{"compound": "TiCo2Al3", "space_group": "P4/mmm", "method": "r2SCAN", "unit cell volume (6 atoms) [Å³]": 76.89}
{"compound": "Pb2TiNbO6", "space_group": "P4/mmm", "method": "PET-OMat-S (machine-learned potential)", "unit-cell volume (10 atoms) [Å³]": 132.7}
{"compound": "AlSi2Se6", "space_group": "C222", "method": "MACE-MPA-0 (machine-learned potential)", "remark": "doubtful: it relaxed to a cell whose proportions differ from the given one's by over 8%", "unit cell volume (Z = 2) [Å³]": 624.7}
{"compound": "Sn4BN3", "space_group": "Pm-3m", "method": "r2SCAN+SOC", "unit-cell volume (8 atoms) [Å³]": 111.2, "volume per atom [Å³]": 13.91}
{"compound": "UPd2Si2", "space_group": "I4/mmm", "method": "mBEEF", "unit cell volume [Å³]": 163.3, "number of atoms in the cell": 10}
{"compound": "WPI", "space_group": "P-6m2", "method": "rev-vdW-DF2", "unit cell volume (Z = 2) [Å³]": 122.1, "volume per atom [Å³]": 20.35}
{"compound": "TaNi6Sn", "space_group": "P4/mmm", "method": "r2SCAN", "unit-cell volume (8 atoms) [Å³]": 98.24, "volume per atom [Å³]": 12.28}
{"compound": "CaTiMn4Si4", "space_group": "C2/m", "method": "PBEsol", "unit cell volume (20 atoms) [Å³]": 283.8}
{"compound": "K3RbLi4Te4", "space_group": "I4mm", "method": "r2SCAN", "unit cell volume [Å³]": 737.8, "number of atoms in the cell": 24, "volume per atom [Å³]": 30.74}
{"compound": "o-phosphorus pentoxide", "method": "r2SCAN", "unit cell volume [Å³]": 709.0, "number of atoms in the cell": 56}
{"compound": "Zn5SSe4", "space_group": "R3m", "method": "PBEsol", "unit-cell volume (hexagonal axes) [Å³]": 649.8, "number of atoms in the cell": 30}
{"compound": "Ni2In-type CaF2", "space_group": "P63/mmc", "method": "r2SCAN", "volume of the unit cell (Z = 2) [Å³]": 72.06}
{"compound": "L12 Ni3Ge", "method": "MACE-MPA-0 (machine-learned potential)", "unit cell volume [Å³]": 45.74, "number of formula units Z": 1, "volume per atom [Å³]": 11.44}
{"compound": "CaCdO2", "space_group": "P4/mmm", "method": "PBEsol", "unit cell volume [Å³]": 52.69, "number of atoms in the cell": 4}
{"compound": "calcium orthogermanate", "space_group": "Imma", "method": "r2SCAN", "unit cell volume [Å³]": 743.1, "number of atoms in the cell": 56}
{"compound": "TaNbN2", "space_group": "P-6m2", "method": "PET-OMAD-S (machine-learned potential)", "unit cell volume (4 atoms) [Å³]": 41.76}
{"compound": "MgHgZn2Te4", "space_group": "Aem2", "method": "r2SCAN", "unit cell volume [Å³]": 1006, "number of formula units Z": 4}
{"compound": "NbCoCu4", "space_group": "F-43m", "method": "HSE06", "volume of the conventional unit cell (24 atoms) [Å³]": 297.6, "volume per atom [Å³]": 12.40}
{"compound": "Li2TaNbO6", "space_group": "R3", "method": "SevenNet-0 (machine-learned potential)", "unit cell volume (hexagonal axes, 30 atoms) [Å³]": 329.7}
{"compound": "Ga3P2As", "space_group": "P3m1", "method": "PET-MAD-S 1.6 (machine-learned potential)", "cell volume [Å³]": 126.3, "number of atoms in the cell": 6}
{"compound": "LiTb4Ga6Al6", "space_group": "Im-3m", "method": "r2SCAN", "unit-cell volume [Å³]": 640.9, "number of atoms in the cell": 34}
{"compound": "Li2In2SiS6", "space_group": "Cc", "method": "PBE+D3", "unit cell volume (Z = 4) [Å³]": 936.8}
{"compound": "NbTiSi4", "space_group": "C2/m", "method": "HISS", "cell volume (12 atoms) [Å³]": 167.9}
{"compound": "Rb2PtBrCl2I", "space_group": "Amm2", "method": "PBEsol", "cell volume V (Z = 2) [Å³]": 485.5}